Simulation summary

With r²SCAN+rVV10, we obtain for Rb₂Hg₂PdBr₈ (space group C2/m, #12) a mean Bader atomic volume of rubidium of 27.4 Å3, a mean Bader atomic volume of mercury of 24.1 Å3, a mean Bader atomic volume of palladium of 19.8 Å3 and a mean Bader atomic volume of bromine of 35.2 Å3.
With r²SCAN+U, we obtain for Ba₂NiRhO₆ (space group Fm3̄m, #225) a mean Bader atomic volume of barium of 20.6 Å3, a mean Bader atomic volume of nickel of 8.5 Å3, a mean Bader atomic volume of rhodium of 9.5 Å3 and a mean Bader atomic volume of oxygen of 11.7 Å3.
Calculations on BiMoO₄F (space group C2/m, #12) with DFT (r2SCAN) yield a mean Bader atomic volume of bismuth of 17.0 Å3, a mean Bader atomic volume of molybdenum of 11.4 Å3, a mean Bader atomic volume of oxygen of 17.7 Å3 and a mean Bader atomic volume of fluorine of 16.7 Å3.
Calculations on BaPd₄Al₈ (space group I4/mmm, #139) with DFT (r2SCAN) yield a mean Bader atomic volume of barium of 22.7 Å3, a mean Bader atomic volume of palladium of 24.1 Å3 and a mean Bader atomic volume of aluminum of 12.7 Å3.
Calculations on Co₂PtNb₄Se₁₂ (space group C2/m, #12) with r²SCAN+rVV10 yield a mean Bader atomic volume of cobalt of 11.2 Å3, a mean Bader atomic volume of platinum of 20.5 Å3, a mean Bader atomic volume of niobium of 13.0 Å3 and a mean Bader atomic volume of selenium of 25.9 Å3.
With DFT (r2SCAN), we obtain for LiCdZn₂F₈ (space group C2/m, #12) a mean Bader atomic volume of lithium of 3.1 Å3, a mean Bader atomic volume of cadmium of 13.5 Å3, a mean Bader atomic volume of zinc of 8.2 Å3 and a mean Bader atomic volume of fluorine of 13.8 Å3.
With r²SCAN+rVV10, we obtain for Cs₂LiCuCl₆ (space group I4/mmm, #139) a mean Bader atomic volume of cesium of 34.8 Å3, a mean Bader atomic volume of lithium of 3.8 Å3, a mean Bader atomic volume of copper of 10.5 Å3 and a mean Bader atomic volume of chlorine of 29.6 Å3.
Calculations on Ti₆MoNi₅ (space group Immm, #71) with DFT (r2SCAN) yield a mean Bader atomic volume of titanium of 10.2 Å3, a mean Bader atomic volume of molybdenum of 20.0 Å3 and a mean Bader atomic volume of nickel of 16.8 Å3.
With DFT (r2SCAN), we obtain for SrIrGa₂ (space group R3̄m, #166) a mean Bader atomic volume of strontium of 20.1 Å3, a mean Bader atomic volume of iridium of 29.9 Å3 and a mean Bader atomic volume of gallium of 18.7 Å3.
With DFT (r2SCAN), we obtain for TiCrMn₂ (space group P4/mmm, #123) a mean Bader atomic volume of titanium of 11.4 Å3, a mean Bader atomic volume of chromium of 13.5 Å3 and a mean Bader atomic volume of manganese of 16.1 Å3.
Calculations on Yb(SeO₃)F (space group P2₁/c, #14) with DFT (r2SCAN) yield a mean Bader atomic volume of ytterbium of 11.9 Å3, a mean Bader atomic volume of selenium of 13.4 Å3, a mean Bader atomic volume of oxygen of 13.6 Å3 and a mean Bader atomic volume of fluorine of 12.5 Å3.
With r²SCAN+rVV10, we obtain for Sr₄S₃ (space group R3̄m, #166) a mean Bader atomic volume of strontium of 22.9 Å3 and a mean Bader atomic volume of sulfur of 36.1 Å3.
With DFT (r2SCAN), we obtain for Ce2CoGa9Ge2 (space group P4/nmm) a mean Bader atomic volume of cerium of 20.6 Å3, a mean Bader atomic volume of cobalt of 14.1 Å3, a mean Bader atomic volume of gallium of 18.2 Å3 and a mean Bader atomic volume of germanium of 21.7 Å3.
Calculations on HfNbC (space group Pmn2₁, #31) with DFT (r2SCAN) yield a mean Bader atomic volume of hafnium of 15.2 Å3, a mean Bader atomic volume of niobium of 17.2 Å3 and a mean Bader atomic volume of carbon of 13.1 Å3.
Calculations on Y₃ScAl₈ (space group P3m1, #156) with DFT (r2SCAN) yield a mean Bader atomic volume of yttrium of 16.9 Å3, a mean Bader atomic volume of scandium of 13.4 Å3 and a mean Bader atomic volume of aluminum of 21.5 Å3.
With DFT (r2SCAN), we obtain for BaSi₇N₁₀ (space group Pc, #7) a mean Bader atomic volume of barium of 25.9 Å3, a mean Bader atomic volume of silicon of 3.2 Å3 and a mean Bader atomic volume of nitrogen of 16.5 Å3.
With DFT (r2SCAN), we obtain for BiPtScO₆ (space group P4₂nm, #102) a mean Bader atomic volume of bismuth of 13.1 Å3, a mean Bader atomic volume of platinum of 12.4 Å3, a mean Bader atomic volume of scandium of 8.3 Å3 and a mean Bader atomic volume of oxygen of 12.7 Å3.
With DFT (r2SCAN), we obtain for Ti3TaC (space group C2/m) a mean Bader atomic volume of titanium of 11.6 Å3, a mean Bader atomic volume of tantalum of 27.1 Å3 and a mean Bader atomic volume of carbon of 13.9 Å3.
Calculations on Cr₂Pd₉Te (space group P4/mmm, #123) with DFT (r2SCAN) yield a mean Bader atomic volume of chromium of 10.8 Å3, a mean Bader atomic volume of palladium of 16.0 Å3 and a mean Bader atomic volume of tellurium of 18.7 Å3.
With DFT (r2SCAN), we obtain for Ni₆ZnSb (space group P6̄m2, #187) a mean Bader atomic volume of nickel of 11.3 Å3, a mean Bader atomic volume of zinc of 11.1 Å3 and a mean Bader atomic volume of antimony of 15.8 Å3.
With DFT (r2SCAN), we obtain for low tridymite (SiO₂) (space group Cc, #9) a mean Bader atomic volume of silicon of 2.7 Å3 and a mean Bader atomic volume of oxygen of 18.9 Å3.
With DFT (r2SCAN), we obtain for ScZr2 (space group P6/mmm) a mean Bader atomic volume of scandium of 13.1 Å3 and a mean Bader atomic volume of zirconium of 28.0 Å3.
Calculations on ordered MnTe₁.₅Se₀.₅ (space group Pm, #6) with r²SCAN+rVV10 yield a mean Bader atomic volume of manganese of 11.8 Å3, a mean Bader atomic volume of tellurium of 32.5 Å3 and a mean Bader atomic volume of selenium of 28.1 Å3.
Calculations on Cu₃Au₆Ga₂ (space group P1̄, #2) with DFT (r2SCAN) yield a mean Bader atomic volume of copper of 11.4 Å3, a mean Bader atomic volume of gold of 18.9 Å3 and a mean Bader atomic volume of gallium of 12.5 Å3.